{"formula": "Ba2Sr3InGa5", "sg": "P-6m2", "xc": "DFT (r2SCAN)", "5p orbital population per Ba atom (occupied states)": 5.9, "EF-referenced center of mass of the occupied Ba 5p partial DOS [eV]": -14.22, "5s orbital population per In atom (occupied states)": 1.6, "EF-referenced center of mass of the occupied In 5s partial DOS [eV]": -4.87, "5p orbital population per In atom (occupied states)": 3.5, "EF-referenced center of mass of the occupied In 5p partial DOS [eV]": -0.62}